First-principles data

## iron indium germanide (Fe<sub>5</sub>In<sub>3</sub>Ge<sub>2</sub>) (No. 63)
r²SCAN results
volume of the conventional unit cell (Z = 4): 636.4 Å³